Simulation summary

formula & symmetry & theory & result \\
\hline
SrInGe$_4$N$_7$ & No. 186 & r2SCAN meta-GGA & unit cell volume 332.5 Å³; number of atoms in the cell 26 \\
LaY$_3$O$_6$ & No. 8 & r2SCAN meta-GGA & unit cell volume (Z = 2) 285.6 Å³ \\
Sb$_2$O$_3$ & No. 15 & r2SCAN meta-GGA & unit cell volume 337.2 Å³; number of formula units Z 4 \\
Sc$_5$SbTe$_4$ & No. 166 & r2SCAN meta-GGA & unit cell volume (hexagonal axes, Z = 3) 769.5 Å³ \\
Pt$_4$Ni$_3$PdGe$_4$ & No. 121 & PET-OMat-S (machine-learned potential) & unit cell volume (Z = 2) 346.1 Å³; volume per atom 14.42 Å³ \\
MgZn$_3$S$_4$ & No. 26 & SevenNet-l3i5+D3(BJ) (machine-learned potential) & unit cell volume 323.1 Å³; number of formula units Z 2 \\
Sr$_4$SnS$_5$ & No. 166 & PET-MAD-S 1.6 (machine-learned potential) & unit cell volume (hexagonal axes) 816.2 Å³; number of atoms in the cell 30 \\
TlAlF$_4$ & No. 123 & RPBE & unit cell volume 93.31 Å³; number of formula units Z 1 \\
Al$_4$Sb$_3$Se & No. 25 & r2SCAN+SOC & unit cell volume 180.7 Å³; number of formula units Z 1 \\
In$_2$Ga$_2$NAs$_3$ & No. 25 & r2SCAN meta-GGA & unit cell volume (8 atoms) 175.6 Å³ \\
InSiTe$_3$ & No. 162 & r2SCAN+D3(BJ) & unit cell volume 312.8 Å³; number of formula units Z 2; volume per atom 31.28 Å³ \\
In$_2$Al$_5$P$_3$As$_4$ & No. 160 & r2SCAN+D3(BJ) & unit cell volume (hexagonal axes, 42 atoms) 966.7 Å³ \\